Simulation summary

Task: estimate the DFT-r2SCAN result for tetragonal Sn$_{2}$Au$_{2}$Na in I4/mmm.
Answer: magnetic moment 0.00 μB per formula unit

Task: estimate the r2SCAN+U result for hexagonal AlNi$_{2}$KO$_{6}$ in P6$_{3}$/m.
Answer: magnetic moment per formula unit 0.00 μB

Q: What does DFT-PBEsol give for monoclinic H$_{12}$CrN$_{4}$Cl$_{2}$I in C2/m (remark: other calculations of this phase find no net moment)?
A: The total spin moment is 3.0 μB/formula unit.

Q: What does DFT-r2SCAN give for cubic PtBiSe in P2$_{1}$3?
A: The magnetic moment per formula unit is 0.00 μB.